{"compound": "Eu2RhPd", "space_group": "Fm-3m, #225", "method": "r2SCAN", "conventional cell volume [Å³]": 356.0, "number of formula units Z": 4}
{"compound": "BeHgZn3Te5", "space_group": "Imm2", "method": "r2SCAN", "conventional cell volume [Å³]": 572.5, "number of formula units Z": 2}
{"compound": "CaLaLiIn", "space_group": "P4/nmm, #129", "method": "PET-MAD-S 1.6 (machine-learned potential)", "conventional cell volume [Å³]": 232.2, "number of formula units Z": 2}
{"compound": "SrCdAlF7", "space_group": "Pnma", "method": "r2SCAN", "conventional cell volume [Å³]": 497.6, "number of formula units Z": 4}
{"compound": "Cd7ZnSeTe7", "space_group": "R3m, #160", "method": "PBEsol", "conventional cell volume (hexagonal axes) [Å³]": 1572, "number of formula units Z": 3}
{"compound": "molybdenum", "space_group": "Im-3m, #229", "method": "SCAN", "conventional cell volume [Å³]": 31.04, "number of atoms in the cell": 2, "volume per atom [Å³]": 15.52}
{"compound": "LuInCr2O8", "space_group": "P-3m1, #164", "method": "r2SCAN", "conventional cell volume (12 atoms) [Å³]": 202.4}
{"compound": "In3AlGaPAs4", "space_group": "C2, #5", "method": "HSE06", "conventional cell volume (40 atoms) [Å³]": 1016}
{"compound": "IrIn2", "space_group": "Fddd, #70", "method": "r2SCAN", "conventional cell volume (48 atoms) [Å³]": 959.0, "volume per atom [Å³]": 19.98}
{"compound": "MgZnHg2S4", "space_group": "Cm, #8", "method": "PBEsol", "conventional cell volume [Å³]": 368.2, "number of formula units Z": 2}
{"compound": "K2Li2HfTe4", "space_group": "C222, #21", "method": "rev-vdW-DF2", "conventional cell volume [Å³]": 610.7, "number of atoms in the cell": 18}
{"compound": "nickel", "space_group": "I4/mmm, #139", "method": "MACE-MPA-0 (machine-learned potential)", "conventional cell volume [Å³]": 21.83, "number of atoms in the cell": 2, "volume per atom [Å³]": 10.92}
{"compound": "LiBa2CuAs2", "space_group": "P-6m2, #187", "method": "r2SCAN", "conventional cell volume (Z = 2) [Å³]": 312.1, "volume per atom [Å³]": 26.01}
{"compound": "Rh4AuPb3", "space_group": "P4/mmm, #123", "method": "PET-OMat-S (machine-learned potential)", "conventional cell volume [Å³]": 146.5, "number of atoms in the cell": 8, "volume per atom [Å³]": 18.32}
{"compound": "AgAuO·H2O", "space_group": "P1, #1", "method": "r2SCAN+rVV10", "conventional cell volume (Z = 12) [Å³]": 772.6}
{"compound": "RaBa3SrO(O2)4", "space_group": "I4mm, #107", "method": "r2SCAN", "conventional cell volume [Å³]": 1437, "number of atoms in the cell": 84}